Calculated properties

Ag3BS4 (space group Pmn21); r2SCAN meta-GGA; conventional cell volume (16 atoms): 306.6 Å³
Ge2N2O (space group #36); DFT (PBEsol); conventional cell volume: 279.3 Å³; number of formula units Z: 4
nitrogen dioxide (NO2) (space group #2); optB86b-vdW; conventional cell volume: 76.95 Å³; number of atoms in the cell: 6
Na4SrAs2 (space group #166); r²SCAN+rVV10; conventional cell volume (hexagonal axes, 21 atoms): 525.6 Å³
Ba2CuPdSn6 (space group #38); HSE06 hybrid DFT; conventional cell volume: 541.7 Å³; number of atoms in the cell: 20; volume per atom: 27.09 Å³
CaF2-type PtGa2; DFT (PBEsol); conventional cell volume (12 atoms): 207.7 Å³
TaCu3Zn2 (space group #123); HSEsol; conventional cell volume: 78.95 Å³; number of atoms in the cell: 6; volume per atom: 13.16 Å³
Hf6CoGa2 (space group #189); OFR2; conventional cell volume: 167.3 Å³; number of atoms in the cell: 9
PdPtSn8 (space group #21); r2SCAN meta-GGA; conventional cell volume: 482.4 Å³; number of formula units Z: 2
Cs2CdThO4 (space group P2/m); r2SCAN meta-GGA; conventional cell volume (Z = 1): 156.4 Å³; volume per atom: 19.55 Å³
t-aluminium fluoride; r2SCAN meta-GGA; conventional cell volume (64 atoms): 747.5 Å³
V5WRu4 (space group #123); DFT (PBEsol); conventional cell volume: 133.3 Å³; number of formula units Z: 1; volume per atom: 13.33 Å³
Hf5Te8 (space group #12); DFT (PBEsol); conventional cell volume: 708.8 Å³; number of atoms in the cell: 26; volume per atom: 27.26 Å³
ZnHg2S2Se (space group Cmc21); SOGGA11; conventional cell volume (Z = 4): 653.4 Å³
Ba3Al3N5 (space group #198); r2SCAN meta-GGA; conventional cell volume (44 atoms): 787.2 Å³; volume per atom: 17.89 Å³
Zr5Se4 (space group #87); r2SCAN meta-GGA; conventional cell volume: 400.1 Å³; number of atoms in the cell: 18; volume per atom: 22.23 Å³
W2Si (space group P4/nmm); vdW-DF-cx; conventional cell volume (6 atoms): 87.66 Å³
Ag2CdGeS4 (space group Pc); r²SCAN+rVV10; conventional cell volume (16 atoms): 362.7 Å³; volume per atom: 22.67 Å³
Fe2Pt9Au (space group #123); r2SCAN meta-GGA; conventional cell volume: 180.7 Å³; number of atoms in the cell: 12; volume per atom: 15.06 Å³
LiCu3TiS4 (space group P-43m); vdW-DF2; conventional cell volume: 180.9 Å³; number of formula units Z: 1
SrPbCu2As2 (space group #164); rMS-RPBEl; conventional cell volume: 132.5 Å³; number of atoms in the cell: 6
monoclinic aluminum niobate (space group #12); r2SCAN meta-GGA; conventional cell volume (24 atoms): 282.0 Å³; volume per atom: 11.75 Å³
Ba2PbTi3O9 (space group #164); DFT (PBEsol); conventional cell volume: 185.3 Å³; number of formula units Z: 1; volume per atom: 12.36 Å³
Cd2MgSTe2 (space group Imm2); PET-MAD-S 1.6 (machine-learned potential); conventional cell volume (12 atoms): 370.3 Å³
SrNiSi2 (space group #12); DFT (PBEsol); conventional cell volume: 148.0 Å³; number of formula units Z: 2
K2SnBi (space group #57); r2SCAN meta-GGA; conventional cell volume: 597.6 Å³; number of atoms in the cell: 16
Ta2MoWC2 (space group P3m1); DFT (PBEsol); conventional cell volume: 77.63 Å³; number of atoms in the cell: 6; volume per atom: 12.94 Å³
CdCo2Ge (space group Fm-3m); DFT-LDA; conventional cell volume (Z = 4): 199.4 Å³; volume per atom: 12.46 Å³
Mg3CdTe4 (space group #215); r²SCAN+rVV10; conventional cell volume: 269.4 Å³; number of formula units Z: 1
Ta2MoWS8 (space group P1); HSE06+D3(BJ); conventional cell volume: 207.8 Å³; number of formula units Z: 1
In2Ga2B4As5P3 (space group #1); DFT (PBEsol); conventional cell volume (Z = 1): 285.5 Å³; volume per atom: 17.85 Å³
dicobalt carbide (Co2C) (space group #58); r2SCAN meta-GGA; conventional cell volume (Z = 2): 53.24 Å³